Calculated properties

1. Ge2K3O8U in P-3m1: HSE theoretical lowest direct bandgap 3.85 eV
2. C3H10Cl2N2Pd in Pbcm: HSE theoretical lowest direct bandgap 3.28 eV, theoretical Eg^SOC 3.26 eV
3. KNp3O12Tl4 in I4/mmm: r²SCAN+U theoretical lowest direct bandgap 1.31 eV, theoretical Eg^SOC 0.85 eV
4. Ac2LaRb3Se6 in C2/m: r²SCAN+rVV10 theoretical lowest direct bandgap 2.83 eV, theoretical Eg^SOC 2.59 eV
5. BaCrLi3N3 in R-3: HSE theoretical lowest direct bandgap 1.58 eV
6. C10H18N2O2 in P-1: HSE theoretical lowest direct bandgap 5.74 eV, theoretical Eg^SOC 5.74 eV
7. Cl2H2Mg in C2/m: HSE theoretical lowest direct bandgap 7.64 eV, theoretical Eg^SOC 7.60 eV
8. tetrabromogermane in P-43m: HSE theoretical lowest direct bandgap 3.51 eV, theoretical Eg^SOC 3.39 eV
9. dicalcium nitride hydride in Fd-3m: GW (G0W0 from r²SCAN) theoretical lowest direct bandgap 2.91 eV, Z_VBM 0.73, quasiparticle weight at the conduction band minimum 0.80
10. Ca2O6VZr in C2/m: r²SCAN+U theoretical lowest direct bandgap 1.04 eV
11. cubic O3SrV: HSE theoretical lowest direct bandgap 2.26 eV
12. vacancy-ordered double perovskite Cs2TcCl6 in Fm-3m: HSE theoretical lowest direct bandgap 3.35 eV
13. O6Se2Si in P4_2/m: HSE06+D3 theoretical lowest direct bandgap 5.66 eV, theoretical density 3.01 g/cc, energy relative to competing phases 167 meV/atom
14. CaCu2GeSe4 in I-42m: HSE theoretical lowest direct bandgap 1.82 eV, theoretical Eg^SOC 1.77 eV
15. Be2Te3Zn in Cc: r²SCAN+rVV10 theoretical lowest direct bandgap 2.56 eV
16. FrB3H8 in Cmcm: HSE theoretical lowest direct bandgap 7.25 eV, theoretical Eg^SOC 7.09 eV, theoretical direct gap Eg,dir with spin-orbit coupling included 7.25 eV
17. Br2La2Pb in R-3m: HSE theoretical lowest direct bandgap 0.83 eV, theoretical Eg^SOC 0.18 eV, theoretical direct gap Eg,dir with spin-orbit coupling included 0.71 eV
18. C11H15CrN2O10 in C2/c: HSE theoretical lowest direct bandgap 3.59 eV
19. MgRb2Te6U2 in C2/m: HSE theoretical lowest direct bandgap 1.91 eV
20. Na2HgSnSe4 in I-4: HSE theoretical lowest direct bandgap 1.93 eV, theoretical Eg^SOC 1.86 eV, theoretical direct gap Eg,dir with spin-orbit coupling included 1.86 eV
21. MgHgS2 in Pmn21: HSE theoretical lowest direct bandgap 1.92 eV
22. Hg2Se4Sn in I-4: HSE theoretical lowest direct bandgap 1.01 eV
23. Mg9Si5 in P6_3/m: HSE theoretical lowest direct bandgap 0.45 eV
24. ordered LuI0.5Br2.5 in F222: HSE theoretical lowest direct bandgap 4.67 eV